1. rhombohedral Sr₃In(BO₃)₃ (R3̄, #148), T = 300 K: r2SCAN meta-GGA median free path of the heat carriers 17 nm, median speed of heat-carrying phonons 2.9 km/s, median phonon scattering time for heat-carrying modes 4.9 ps
2. monoclinic Tm₂CO (C2/c, #15): Meep, on r2SCAN wire grid polarizer contrast ratio at 365 nm 12.1 dB, wire-grid polarizer transmittance at 365 nm 71 %
3. Rb2KInCl4 (P2/m): r2SCAN+rVV10 electron band mass 0.71 m_e
4. Ti2Ni2GaBi (I-42d): r2SCAN meta-GGA electron band mass 0.93 m_e
5. trigonal arsenic triselenide (As₂Se₃) (P3̄m1, #164), pressurized to 1 GPa: rev-vdW-DF2 wavenumber of the lowest-lying optical phonon at the Brillouin zone centre (negative if imaginary) 68.25 cm^-1
6. rhombohedral CuGePSe (R3m, #160): r2SCAN meta-GGA (remark: metallic, and in good metals electrons carry most of the heat) B/G 2.22, longitudinal sound velocity vL 4.98 km/s, transverse wave speed cT 2.64 km/s, average speed of sound 2.95 km/s, Debye temperature TD 322 K, minimum lattice contribution to the thermal conductivity 0.77 W m⁻¹ K⁻¹
7. trigonal MgCd₂F₆ (P3̄1m, #162): GGA-PBEsol theoretical minimum direct band gap 3.979 eV
8. La4BiSb2P (P2/m): r2SCAN+rVV10 worst-axis ρ0λ 306 ×10⁻¹⁶ Ω m²
9. orthorhombic Mn₄GaAl (Cmmm, #65): PET-OMat-S (machine-learned potential) (remark: without LO-TO splitting) highest Γ-point phonon frequency 367 cm^-1
10. tetragonal La₂MnIn₈ (P4/mmm, #123): r2SCAN meta-GGA unsigned quadrupole coupling constant (QCC) of Mn 7.94 MHz, highest ν_NQR(Mn) 2.38 MHz
11. LaCrO₃(110) covered by BeO(0001)A: r2SCAN+rVV10 with HSE06 band edges valence band step from LaCrO₃ to BeO -4.65 eV, conduction band step from LaCrO₃ to BeO 0.54 eV
12. monoclinic C₇H₇CoNO₆ (C2/c, #15): r2SCAN+rVV10 formation enthalpy -0.7 eV atom⁻¹
13. mitrofanovite Pt₃Te₄: r2SCAN+rVV10 hyperbolic bandwidth 0.00 eV, mean ε2 over 800–2500 nm (interband only, no Drude term) 43
14. (112̄0)-oriented hexagonal HfZrAsP surface (P6̄m2, #187), d_slab = 9.2 Å: MS1 (remark: doubtful: it includes the strain energy of another functional's geometry) surface energy per unit area 1.7 J/m^2
15. tetragonal tungsten oxytetrabromide (WOBr₄) (I4, #79), sulfur substitutional on bromine (SBr), in equilibrium with the competing phases the host would decompose into: r2SCAN+rVV10 with HSE06 band edges (remark: further charges may be stable) defect formation energy ΔHD,q (q = -1, EF = EV) 2.92 eV
16. MnP4 (Cc), at 600 K: r2SCAN meta-GGA lattice thermal conductivity (κl) along [100] 22 W m⁻¹ K⁻¹, b-direction phonon thermal conductivity kph 19 W m⁻¹ K⁻¹, phonon thermal conductivity parallel to c 17 W m⁻¹ K⁻¹
17. hexagonal CaPt₄In₆ (P6̄m2, #187): r2SCAN meta-GGA worst-axis ρ0λ 21.0 ×10⁻¹⁶ Ω m²
18. rhombohedral Ba₂YBiO₆ (R3̄, #148): r2SCAN meta-GGA (remark: without LO-TO splitting) highest Γ-point phonon frequency 691 cm^-1
19. KTiVBr6 (C2/c): r2SCAN+U+rVV10 electron band mass 22.00 m_e
20. monoclinic gallium antimonate (GaSbO₄) (P2₁/c, #14), T = 300 K: r2SCAN meta-GGA phonon thermal conductivity in the a direction inside one 100 nm grain 12 W m⁻¹ K⁻¹, intragranular κ_lat along the b axis (grain size 100 nm) 10 W m⁻¹ K⁻¹, κL along c in a single 100 nm grain 13 W m⁻¹ K⁻¹
21. Al6C3N2 (R-3m): r2SCAN + SOC (remark: The undoped crystal's own electrons and holes change the coefficient by 10 μV/K or more up to 10²⁰ per cm³ at 300 K, up to 10²¹ at 600 K and up to 10²¹ at 900 K, and the second set's often at heavier doping and lower temperature too. Those values, of which some even have their sign reversed, hang on the gap, and on giving electrons and holes the same relaxation time. r2SCAN can close a real gap. HSE06 gives these bands a gap of 0.40 eV) intrinsic Seebeck coefficient at 300 K with DOS scattering -133 μV/K, intrinsic Seebeck coefficient at 600 K with DOS scattering -122 μV/K, intrinsic Seebeck coefficient at 900 K with DOS scattering -115 μV/K
22. film of ThTe(110) on orthorhombic CsPbBr₃(010): r2SCAN+rVV10 (remark: this method failed a lab check: work of separation) separation work 1.00 J/m^2
23. Cr2PdC (R3m): r2SCAN meta-GGA Cr 3d PDOS per atom integrated over occupied states 4.9, occupied Cr 3d band centre relative to EF -2.63 eV, Pd 4d PDOS per atom integrated over occupied states 9.3, occupied Pd 4d band centre relative to EF -3.08 eV, C 2p PDOS per atom integrated over occupied states 3.3, occupied C 2p band centre relative to EF -4.74 eV
24. amorphous Fe₅₉Hf₉B₃₂: r2SCAN meta-GGA (remark: a learned potential made the glass) mass density (ρ) 8.289 g/cm^3, per-atom formation energy -0.080 eV atom⁻¹